barium cadmium nitride Ba₃CdN (Cmcm) | r²SCAN | unit cell volume: 704.8 Å³ | number of atoms in the cell: 20 | volume per atom: 35.24 Å³
scandium gallium aluminum nitride ScGaAlN₃ (Imm2) | PBE | cell volume V: 120.0 Å³ | number of atoms in the cell: 12 | volume per atom: 10.00 Å³
scandium aluminum indium nitride Sc₃AlInN₅ (Imm2) | PET-OMat-S (machine-learned potential) | unit cell volume: 225.3 Å³ | number of formula units Z: 2
sodium oxide NaO (P4₂/mmc) | PBEsol | volume of the unit cell: 65.81 Å³ | number of atoms in the cell: 4
Cu-Pd-Al compound Cu₂PdAl (F4̄3m) | r²SCAN | conventional cell volume: 207.0 Å³ | number of formula units Z: 4
Na2MgGeS4 (I-42m) | PBEsol | volume of the unit cell (Z = 2): 321.2 Å³
FeSn2 (I4/mcm) | SevenNet-l3i5 (machine-learned potential) (remark: not the ground state) | volume of the unit cell: 229.8 Å³ | number of atoms in the cell: 12
scandium indium nitride ScInN₂ (Fd3̄m) | PBEsol | unit cell volume (64 atoms): 758.8 Å³
NaRa2PuO6 (Fm-3m) | r²SCAN+U | volume of the unit cell (Z = 4): 648.4 Å³ | volume per atom: 16.21 Å³
2H graphite (C) | optB88-vdW | volume of the unit cell (4 atoms): 34.88 Å³ | volume per atom: 8.719 Å³
BeB23As23Te (P3m1) | r²SCAN+rVV10 | unit cell volume (48 atoms): 667.7 Å³
antiperovskite AuORb₃ | PBE | unit-cell volume: 178.7 Å³ | number of formula units Z: 1
iron titanium oxide Fe₃TiO₆ (Cm) | r²SCAN+U | cell volume V: 212.8 Å³ | number of atoms in the cell: 20 | volume per atom: 10.64 Å³
Sc4CuZnGa2 (R-3m) | PET-OMat-S (machine-learned potential) | unit-cell volume (hexagonal axes): 443.6 Å³ | number of formula units Z: 3
monoclinic Cu₂S₃Si | r²SCAN | unit cell volume: 417.6 Å³ | number of atoms in the cell: 24
Ta-Mo compound Ta₃Mo₅ (I4mm) | PET-OMAD-S (machine-learned potential) | unit cell volume: 257.6 Å³ | number of formula units Z: 2 | volume per atom: 16.10 Å³
AlAs₅BGa₃ (Imm2) | PBEsol | unit cell volume (20 atoms): 415.7 Å³ | volume per atom: 20.78 Å³
rutile GeO₂ (P4₂/mnm) | RPBE | unit cell volume (Z = 2): 59.96 Å³
strontium palladium antimonide SrPdSb (P6₃/mmc) | PBEsol | cell volume V (6 atoms): 159.2 Å³
tungsten manganese arsenide WMnAs (P4/nmm) | revTPSS (remark: not the ground state) | unit cell volume (6 atoms): 93.34 Å³
strontium copper oxide Sr₂Cu₃O₅ (Immm) | RPBE | unit cell volume: 266.1 Å³ | number of atoms in the cell: 20
barium strontium hafnium oxide Ba₂SrHf₃O₉ (Cmmm) | PBEsol | cell volume: 422.5 Å³ | number of atoms in the cell: 30
ScTi6W (P-6m2) | PBE | unit cell volume: 141.4 Å³ | number of atoms in the cell: 8
hafnium oxide HfO₂ (Pca2₁) | rev-vdW-DF2 | conventional cell volume: 131.2 Å³ | number of formula units Z: 4
barium lanthanum tin oxide BaLa₂Sn₃O₁₀ (P4/mmm) | HSE06 | volume of the unit cell: 236.8 Å³ | number of formula units Z: 1
ScBi2AlGaN5 (Cm) | r²SCAN | unit cell volume (20 atoms): 296.4 Å³
GeSi₂Ta₃Zr₃ (P6̄2m) | HSE06 | cell volume: 162.3 Å³ | number of formula units Z: 1 | volume per atom: 18.03 Å³
In4P2NSb (R3m) | r²SCAN | volume of the conventional unit cell (hexagonal axes): 602.7 Å³ | number of formula units Z: 3 | volume per atom: 25.11 Å³
C₂O₃Zr₅ (R3̄m) | MACE-MPA-0 (machine-learned potential) | volume of the conventional unit cell (hexagonal axes): 382.0 Å³ | number of atoms in the cell: 30
HfTiO4 (I41/a) | PBE | volume of the conventional unit cell: 259.2 Å³ | number of atoms in the cell: 24
sodium indium gallium selenide Na₂InGaSe₄ (I4̄) | PET-OMat-S (machine-learned potential) | unit cell volume: 475.4 Å³ | number of formula units Z: 2
zinc-blende ZnS (F-43m) | PBE+D3(BJ) | unit cell volume: 158.6 Å³ | number of formula units Z: 4